Simulation summary

r2SCAN gives tetragonal Ir₈V₂Nb₃Ta₃Ge₈ (P4̄, tetragonal) a net moment of 0.00 μB/formula unit.
r2SCAN gives orthorhombic WPa₂NaO₈ (Cmmm, orthorhombic) a net magnetic moment of 1.00 μB/formula unit.
LDA predicts that cubic Co₂Mo (Fd3̄m, cubic) (remark: another spin order may be lower) has a magnetic moment per formula unit of 0.72 μB.
r2SCAN predicts that monoclinic Ni₄Co₅MgY₂ (Cm, monoclinic) has a total magnetization per formula unit of 8.45 μB.
PBE gives CoNiTi2O6 (R3) (remark: other calculations of this phase find no net moment) a magnetic moment per formula unit of 5.0 μB.
r2SCAN predicts that tetragonal HfBaN₂ (P4/nmm, tetragonal) has a magnetic moment of 0.00 μB/formula unit.
PBE predicts that rhombohedral V₂Hf₃N₅ (R3̄m, rhombohedral) (remark: another spin order may be lower) has a magnetic moment per formula unit of 1.44 μB.
r2SCAN predicts that tetragonal Ta₂BaLi₂O₇ (I4/mmm, tetragonal) has a magnetic moment of 0.00 μB/formula unit.
optB86b-vdW gives orthorhombic IrLa₄Se₃ (Cmmm, orthorhombic) a magnetic moment of 0.00 μB/formula unit.
HSE06 gives trigonal Eu₂O₂S (P3̄m1, trigonal) a magnetic moment of 12.0 μB per formula unit.
r2SCAN predicts that monoclinic NiGeP (P2₁/c, monoclinic) has a magnetic moment of 0.00 μB/formula unit.
r2SCAN+rVV10 predicts that orthorhombic BaSb₂Te₄ (Pnma, orthorhombic) has a total magnetization per formula unit of 0.00 μB.
r2SCAN gives hexagonal Hf₂InSc₂N₃ (P6₃/mmc, hexagonal) a net moment of 0.00 μB/formula unit.
r2SCAN+U gives rhombohedral NpZnMg₂O₆ (R3, rhombohedral) a magnetic moment of 1.0 μB/formula unit.
r2SCAN+U gives rhombohedral VGaCs₂F₆ (R3̄m, rhombohedral) a total magnetization per formula unit of 2.0 μB.
r2SCAN+rVV10 predicts that tetragonal ZnB₂Se₄ (I4̄2m, tetragonal) has a magnetic moment of 0.00 μB per formula unit.